DFT results

O8P2Rb3Sc (P-3m1) / r²SCAN / effective mass of holes in the a–b plane: 5.1 m_e / hole mass parallel to the c-axis: 2.9 m_e
KH2SeI (Pmma) / r²SCAN+rVV10 / hole mass parallel to the c-axis: 0.64 m_e / m*h,b: 1.3 m_e / hole eff. mass (a direction): 9.9 m_e
O6Ra2WY (R-3m) / r²SCAN+U / effective mass of holes in the a–b plane: 4.2 m_e / hole mass parallel to the c-axis: 3.0 m_e
Na2ZnSiTe4 (I-42m) / r²SCAN+rVV10 / effective mass of holes in the a–b plane: 0.46 m_e / hole mass parallel to the c-axis: 1.1 m_e
GeO3Tl2 (Cmc21) / r²SCAN+rVV10 / hole mass parallel to the c-axis: 1.2 m_e / hole eff. mass (a direction): 1.2 m_e / m*h,b: 3.8 m_e
AcNa3Sb2Se6 (C2/m) / r²SCAN+rVV10 / m*h,b: 0.53 m_e / mh* (⊥ bc plane): 0.67 m_e / hole mass parallel to the c-axis: 1.7 m_e
Br8Cs4K3Li (R-3m) / r²SCAN+rVV10 / effective mass of holes in the a–b plane: 4.5 m_e / hole mass parallel to the c-axis: 3.5 m_e
AgAlCd2O4 (I-42m) / r²SCAN / effective mass of holes in the a–b plane: 1.7 m_e / hole mass parallel to the c-axis: 19 m_e
RbCrP2Se2S5 (C2) / r²SCAN+rVV10 / hole effective mass along [101]: 0.63 m_e / mh* at 17° from [10−1]: 34 m_e
FrK2TaTe4 (I-42m) / r²SCAN+rVV10 / effective mass of holes in the a–b plane: 0.94 m_e / hole mass parallel to the c-axis: 0.78 m_e
BiCNa2O7P (P21/m) / r²SCAN / m*h,b: 0.46 m_e / m* of holes at 2° from the a-axis: 6.2 m_e / effective mass of holes at 2° to the ab-plane normal: 30 m_e
CrPaSe4 (C2/c) / r²SCAN / m*h,b: 0.47 m_e / m* of holes at 10° from the a-axis: 0.80 m_e / effective mass of holes at 10° to the ab-plane normal: 1.6 m_e
K4O3Sn (Pbca) / r²SCAN / hole mass parallel to the c-axis: 1.2 m_e / hole eff. mass (a direction): 2.5 m_e / m*h,b: 8.2 m_e
Br3Hg3Sb2Tl (Pbcm) / r²SCAN+rVV10 / m*h,b: 0.25 m_e / hole mass parallel to the c-axis: 0.26 m_e / hole eff. mass (a direction): 1.1 m_e
AsBa2HgP (Cmc21) / r²SCAN+rVV10 / hole eff. mass (a direction): 0.20 m_e / m*h,b: 0.80 m_e / hole mass parallel to the c-axis: 1.1 m_e
C5H8N4O4 (Cc) / r²SCAN+rVV10 / m*h,b: 2.1 m_e / hole mass parallel to the c-axis: 3.2 m_e
Pa3TeBr7 (P3m1) / r²SCAN+rVV10 / effective mass of holes in the a–b plane: 14 m_e / hole mass parallel to the c-axis: 35 m_e
S4SnZr (C2/m) / r²SCAN+rVV10 / effective mass of holes at 11° to the bc-plane normal: 0.35 m_e / m*h,b: 2.5 m_e / effective mass of holes at 11° to the c-axis: 4.6 m_e
RbLiCdSe2 (I-4m2) / r²SCAN+rVV10 / effective mass of holes in the a–b plane: 3.3 m_e / hole mass parallel to the c-axis: 0.37 m_e
Sr2MnSnSe5 (Cmc21) / r²SCAN+rVV10 / hole mass parallel to the c-axis: 0.96 m_e / m*h,b: 5.0 m_e / hole eff. mass (a direction): 8.1 m_e
difluorochloronium tetrafluoroborate ((ClF2)(BF4)) (P21/c) / r²SCAN+rVV10 / effective mass of holes at 6° to the c-axis: 28 m_e / effective mass of holes at 6° to the bc-plane normal: 46 m_e
MgAlO(PO4) (P21/c) / r²SCAN / effective mass of holes at 24° to the c-axis: 4.3 m_e / m*h,b: 5.6 m_e / effective mass of holes at 24° to the bc-plane normal: 6.4 m_e
O3Rb3Tc (Cmcm) / r²SCAN / hole mass parallel to the c-axis: 9.6 m_e
silver metaborate (AgBO2) (I-42d) / r²SCAN / effective mass of holes in the a–b plane: 3.4 m_e / hole mass parallel to the c-axis: 3.0 m_e